Simulation summary

compound & space group & functional & result \\
\hline
Rb2Cu2SnTe4 & C2/c & DFT (r2SCAN) & cell volume (36 atoms) 1201 Å³ \\
Cd7Se3Te4 & R3m & SevenNet-0 (machine-learned potential) & cell volume V (hexagonal axes, Z = 3) 1410 Å³; volume per atom 33.57 Å³ \\
TaOs$_2$ & Cmcm & DFT (r2SCAN) & unit cell volume (12 atoms) 184.4 Å³ \\
K$_3$Sr & Pm$\bar{3}$m & SCAN & cell volume (4 atoms) 278.6 Å³; volume per atom 69.65 Å³ \\
TlAg$_3$Te$_2$ & P$\bar{1}$ & r²SCAN+rVV10 & unit-cell volume (Z = 2) 315.6 Å³ \\
Cr$_{23}$C$_6$ & Fm$\bar{3}$m & revTPSS & unit cell volume (116 atoms) 1145 Å³; volume per atom 9.870 Å³ \\
PtTi & C2/m & DFT (r2SCAN) & cell volume V 124.8 Å³; number of formula units Z 4; volume per atom 15.60 Å³ \\
Rb4CdW2O6F6 & R-3m & r²SCAN+rVV10 & unit cell volume (hexagonal axes, 57 atoms) 962.2 Å³; volume per atom 16.88 Å³ \\